DFT results

Compound  Space group  Case  Theory  Result  expt.
2H-gallium(III) phosphide  -  -  GLLB-SC  reciprocal of the direction-averaged inverse hole effective mass 0.306 m_0  GaP (phase not stated): hole mass 0.6 m_e (4 K)
ordered Mg₀.₅Zn₀.₅Se  P3m1  under biaxial strain of -1.5% in the (0001) plane  DFT-LDA  reciprocal of the direction-averaged inverse hole effective mass 0.332 m_0; elastic strain energy 3.704 meV per atom; average in-plane normal stress (+ tensile, − compressive) -1.647 GPa  -